Simulation summary

Task: estimate the r2SCAN+U and HSE06 result for the manganese titanium tin oxide Mn2TiSnO6 in R3, rhombohedral.
Answer: total (electronic + ionic) dielectric constant 22.7

Task: estimate the r²SCAN result for Li2MnSiS4 in I-4, tetragonal.
Answer: number of electrons in occupied 3d states per Mn atom 5.3, VBM-referenced center of mass of the occupied Mn 3d partial DOS -2.14 eV, number of electrons in occupied 3p states per Si atom 2.2, number of electrons in occupied 3p states per S atom 5.0 and VBM-referenced center of mass of the occupied S 3p partial DOS -2.38 eV

Q: What does r2SCAN+SOC give for Rb2VI4Br2 in C2/m?
A: The V orbital magnetic moment (spin quantization axis along b) is -0.040 μB, the I orbital magnetic moment (spin quantization axis along b) is 0.010 μB, the Br orbital magnetic moment (spin quantization axis along b) is 0.004 μB, the μ_orb of V (spins ∥ [0.29 0 1]) is -0.038 μB, the μ_orb of I (spins ∥ [0.29 0 1]) is 0.009 μB and the μ_orb of Br (spins ∥ [0.29 0 1]) is 0.004 μB.

Task: estimate the HSE06 result for a defect pair of an aluminum substitutional on hafnium and an yttrium substitutional on zirconium in hafnium zirconium oxide HfZrO4 in Pc, monoclinic (ordered arrangement of the alloy atoms).
Answer: metastable (-/2-) double acceptor level above the valence band 1.25 eV and metastable (-/2-) double acceptor level below the conduction band 4.34 eV